Calculated properties

When Tl2Ba2O3 (thallium barium oxide) [R-3m] is calculated with DFT (r2SCAN), the mass per unit volume is 7.86 g/cm3, the E_hull (compound itself excluded from the hull) is 181 meV/atom, the cohesive energy is 4.12 eV/atom and the Fermi-level density of states is 0.00 per eV per atom.